Computed values

Within r2SCAN, BaRuN3 [Cmcm] is found to have a plasma frequency ω_p of 3.14 eV, a root mean square (RMS) electron velocity on the Fermi surface of 4.51 ×10⁵ m/s, a λ × ρ_0 of 23.8 ×10⁻¹⁶ Ω m², a lowest plasma frequency ω_p of 1.03 eV, a maximum Drude plasma frequency of 3.89 eV and a resistivity–mean free path product along the best axis of 16.0 ×10⁻¹⁶ Ω m².
Within r2SCAN, YNi3Al2 [P6/mmm] is found to have a plasma frequency ω_p of 4.25 eV, a root mean square (RMS) electron velocity on the Fermi surface of 4.55 ×10⁵ m/s, a λ × ρ_0 of 14.3 ×10⁻¹⁶ Ω m², a lowest plasma frequency ω_p of 1.93 eV, a maximum Drude plasma frequency of 6.84 eV and a resistivity–mean free path product along the best axis of 6.02 ×10⁻¹⁶ Ω m².
Ra2CaOsO6 [Fm-3m] was studied in r2SCAN, where its plasma frequency ω_p equals 0.80 eV, its root mean square (RMS) electron velocity on the Fermi surface equals 0.86 ×10⁵ m/s and its λ × ρ_0 equals 76.0 ×10⁻¹⁶ Ω m².
Within r2SCAN, Co2In2Ga [Immm] is found to have a plasma frequency ω_p of 5.50 eV, a root mean square (RMS) electron velocity on the Fermi surface of 7.45 ×10⁵ m/s, a λ × ρ_0 of 14.1 ×10⁻¹⁶ Ω m², a lowest plasma frequency ω_p of 4.54 eV, a maximum Drude plasma frequency of 6.75 eV and a resistivity–mean free path product along the best axis of 9.20 ×10⁻¹⁶ Ω m².
Within r2SCAN, ScCo6Al5 [Cmmm] is found to have a plasma frequency ω_p of 3.35 eV, a root mean square (RMS) electron velocity on the Fermi surface of 5.21 ×10⁵ m/s, a λ × ρ_0 of 24.1 ×10⁻¹⁶ Ω m², a lowest plasma frequency ω_p of 2.82 eV, a maximum Drude plasma frequency of 3.65 eV and a resistivity–mean free path product along the best axis of 20.4 ×10⁻¹⁶ Ω m².
La2CoNi [Amm2] was studied in r2SCAN, where its plasma frequency ω_p equals 2.41 eV, its root mean square (RMS) electron velocity on the Fermi surface equals 2.91 ×10⁵ m/s, its λ × ρ_0 equals 26.0 ×10⁻¹⁶ Ω m², its lowest plasma frequency ω_p equals 1.34 eV, its maximum Drude plasma frequency equals 3.07 eV and its resistivity–mean free path product along the best axis equals 16.7 ×10⁻¹⁶ Ω m².
Ca2NiRhSn4 [Amm2] was studied in r2SCAN, where its plasma frequency ω_p equals 4.33 eV, its root mean square (RMS) electron velocity on the Fermi surface equals 6.48 ×10⁵ m/s, its λ × ρ_0 equals 17.6 ×10⁻¹⁶ Ω m², its lowest plasma frequency ω_p equals 3.83 eV, its maximum Drude plasma frequency equals 4.70 eV and its resistivity–mean free path product along the best axis equals 14.3 ×10⁻¹⁶ Ω m².
Th2OsZn [P21/m] was studied in r2SCAN, where its plasma frequency ω_p equals 3.75 eV, its root mean square (RMS) electron velocity on the Fermi surface equals 4.51 ×10⁵ m/s, its λ × ρ_0 equals 17.0 ×10⁻¹⁶ Ω m², its lowest plasma frequency ω_p equals 3.51 eV, its maximum Drude plasma frequency equals 4.04 eV and its resistivity–mean free path product along the best axis equals 14.9 ×10⁻¹⁶ Ω m².
Within r2SCAN, CePt4P2 [Pnma] is found to have a plasma frequency ω_p of 2.69 eV, a root mean square (RMS) electron velocity on the Fermi surface of 3.17 ×10⁵ m/s, a λ × ρ_0 of 24.3 ×10⁻¹⁶ Ω m², a lowest plasma frequency ω_p of 1.23 eV, a maximum Drude plasma frequency of 3.60 eV and a resistivity–mean free path product along the best axis of 13.6 ×10⁻¹⁶ Ω m².
LaYPtAu [Amm2] was studied in r2SCAN, where its plasma frequency ω_p equals 4.31 eV, its root mean square (RMS) electron velocity on the Fermi surface equals 5.17 ×10⁵ m/s, its λ × ρ_0 equals 14.8 ×10⁻¹⁶ Ω m², its lowest plasma frequency ω_p equals 3.36 eV, its maximum Drude plasma frequency equals 4.73 eV and its resistivity–mean free path product along the best axis equals 12.6 ×10⁻¹⁶ Ω m².
Within r2SCAN, NaCl-type ThGe is found to have a plasma frequency ω_p of 1.64 eV, a root mean square (RMS) electron velocity on the Fermi surface of 3.56 ×10⁵ m/s and a λ × ρ_0 of 70.8 ×10⁻¹⁶ Ω m².